Simulation summary

At the r2SCAN level, CaZn5 in Cmcm shows an energy above hull of 18 meV/atom, a cohesive energy of 1.82 eV/atom, a states at Fermi level of 0.35 per eV per atom, an unenhanced Sommerfeld coefficient of 4.92 mJ/(mol K²) and a density of 5.73 g/cm³.
According to r2SCAN, orthorhombic Mg2Co5CuB2 in Pbam has an energy above hull of 103 meV/atom, a cohesive energy of 4.37 eV/atom, a states at Fermi level of 0.43 per eV per atom, an unenhanced Sommerfeld coefficient of 10.2 mJ/(mol K²) and a density of 6.64 g/cm³.
According to r2SCAN+rVV10, GdSe2S in Cmcm has an energy above hull of 0.0 meV/atom, a cohesive energy of 4.66 eV/atom, a states at Fermi level of 0.16 per eV per atom, an unenhanced Sommerfeld coefficient of 1.52 mJ/(mol K²) and a density of 6.49 g/cm³.
At the r2SCAN level, intermetallic Y$_{3}$Mg$_{3}$AgZn$_{2}$ in P$\bar{6}$2m, hexagonal shows an energy above hull of 0.0 meV/atom, a cohesive energy of 2.90 eV/atom, a states at Fermi level of 0.78 per eV per atom, an unenhanced Sommerfeld coefficient of 16.47 mJ/(mol K²) and a density of 4.65 g/cm³.
At the r2SCAN, harmonic, at constant volume level, HfZrO (hafnium zirconium oxide) in P31m, trigonal shows a harmonic heat capacity at 298 K by r2SCAN of 65.7 J/(mol K).
At the r2SCAN+rVV10 level, SbTeI in C2/m, monoclinic shows an isochoric heat capacity (50 K) of 45.6 J/(mol K), an isochoric heat capacity (100 K) of 63.9 J/(mol K), an isochoric heat capacity (200 K) of 71.7 J/(mol K), an isochoric heat capacity (298 K) of 73.5 J/(mol K), an isochoric heat capacity (600 K) of 74.4 J/(mol K) and an isochoric heat capacity (1000 K) of 74.7 J/(mol K).
At the r2SCAN level, BaCa3Ge2 in Pmc21 shows a vibrational entropy (50 K) of 35.4 J/(mol K), a vibrational entropy (100 K) of 97.2 J/(mol K), a vibrational entropy (200 K) of 186.0 J/(mol K), a vibrational entropy (298 K) of 242.4 J/(mol K), a vibrational entropy (600 K) of 345.0 J/(mol K) and a vibrational entropy (1000 K) of 421.2 J/(mol K).
According to PBEsol+DMFT, IrCoPbO6 in P-31c has an electronic heat capacity coefficient γ of 16.038 mJ/(mol K²).